DFT results

* NiAgCu2 (space group P2): SevenNet-0 (machine-learned potential) unit cell volume (8 atoms) 105.3 Å³
* NiPtCuAl (space group Pmmm): r2SCAN meta-GGA unit cell volume 50.24 Å³, number of formula units Z 1, volume per atom 12.56 Å³
* HfTi₅C₆ (space group C2/m): r2SCAN meta-GGA volume of the unit cell 253.2 Å³, number of atoms in the cell 24
* SnGeSeTe (space group R3m): PET-MAD-S 1.6 (machine-learned potential) (remark: doubtful: it relaxed to a cell whose proportions differ from the given one's by over 8%) cell volume (hexagonal axes) 342.2 Å³, number of atoms in the cell 12, volume per atom 28.52 Å³
* Ga₂AlB₂As₅ (space group Cm): MS-PBEl volume of the unit cell 382.4 Å³, number of atoms in the cell 20
* Ca₂AsVO₆ (space group Cmc2₁): PBE+U unit-cell volume 544.8 Å³, number of atoms in the cell 40
* Gd₃Lu₄ScH₈O₈ (space group P-4): r2SCAN meta-GGA volume of the unit cell (Z = 1) 281.3 Å³, volume per atom 11.72 Å³
* Y₃Pd₂Pt₄In₃ (space group P-3m1): DFT (PBEsol) volume of the unit cell (12 atoms) 225.8 Å³
* Li₂NaZnF₆ (space group Fm-3m): rMS-RPBEl cell volume V 562.6 Å³, number of formula units Z 4, volume per atom 14.07 Å³
* Sn₂SiGeO₈ (space group Imm2): DFT (PBEsol) cell volume (24 atoms) 250.3 Å³
* Sr7Mn4InSb4O24 (space group P1): HSE06 hybrid DFT unit cell volume 499.2 Å³, number of formula units Z 1, volume per atom 12.48 Å³
* CdPbP₂ (space group I-42d): r2SCAN meta-GGA cell volume V 433.2 Å³, number of atoms in the cell 16
* BaMn2P2 (space group I4/mmm): rev-vdW-DF2 unit-cell volume (Z = 2) 181.8 Å³, volume per atom 18.18 Å³
* Ta₂CO₇ (space group P-1): r²SCAN+rVV10 volume of the conventional unit cell 976.0 Å³, number of formula units Z 8
* Mg4OTe3 (space group P-43m): DFT (PBE) unit cell volume 333.8 Å³, number of atoms in the cell 8
* TmZn₃ (space group Pnma): r2SCAN meta-GGA unit cell volume 278.1 Å³, number of atoms in the cell 16, volume per atom 17.38 Å³
* Ca₃NP (space group Pm-3m): DFT-LDA cell volume V 98.53 Å³, number of atoms in the cell 5, volume per atom 19.71 Å³
* Pt₂Se₃Te (space group P3m1): rVV10 unit cell volume 137.2 Å³, number of formula units Z 1
* ZnCd₂Al₂Te₆ (space group P1): r2SCAN meta-GGA unit cell volume 364.2 Å³, number of formula units Z 1
* In₃Sn (space group P6₃/mmc): DFT (PBEsol) conventional cell volume (Z = 2) 204.6 Å³
* GeInSbSe4 (space group R3m): PBE+D3(BJ) unit cell volume (hexagonal axes) 507.1 Å³, number of atoms in the cell 21
* rhombohedral double perovskite Ba₂BiTaO₆: r²SCAN+D3(BJ)-ATM unit cell volume (hexagonal axes, 30 atoms) 470.1 Å³
* AlBP₂ (space group P3m1): revPBE unit cell volume (Z = 1) 65.66 Å³, volume per atom 16.42 Å³
* AuCdI₃ (space group C2/m): rVV10 volume of the conventional unit cell (Z = 4) 713.0 Å³
* Bi2O3 (space group Fd-3m): r²SCAN+D4 unit-cell volume 1395 Å³, number of atoms in the cell 80
* BaSnSb₂ (space group I4/mcm): r²SCAN+rVV10 cell volume V (Z = 4) 535.2 Å³
* Zr₂SbSe₆ (space group C2/m): r²SCAN+rVV10 unit cell volume (18 atoms) 479.3 Å³
* LiNpS₂ (space group I4₁/amd): r2SCAN meta-GGA unit cell volume (16 atoms) 354.7 Å³
* DyAu₂Ga (space group P2₁/c): DFT (PBE) cell volume V 320.6 Å³, number of formula units Z 4
* ScNiIrSi₃ (space group I4/mmm): r2SCAN meta-GGA volume of the unit cell (Z = 4) 359.8 Å³
* SrCo₂Al₃ (space group P6/mmm): r²SCAN+rVV10 unit cell volume (6 atoms) 100.1 Å³
* nickel trialuminide (space group Cmcm): HSE06 hybrid DFT unit cell volume (16 atoms) 231.1 Å³